Simulation summary

Sc₂InYN₄ (space group C2/m) was studied in r2SCAN, where its cell volume per atom equals 12.6 A^3/atom.

Ba₂In₂Ge₂As (space group C2/m) was studied in r2SCAN, where its cell volume per atom equals 31.0 A^3/atom.

MoGa (space group I41/amd) was studied in r2SCAN-L, where its cell volume per atom equals 15.4 A^3/atom.

ordered Cd₀.₇₅Zn₀.₂₅Te (space group Amm2) (uniaxially strained by -1.5% along [100]) was studied in HSE06, where its cell volume per atom equals 33.5 A^3/atom.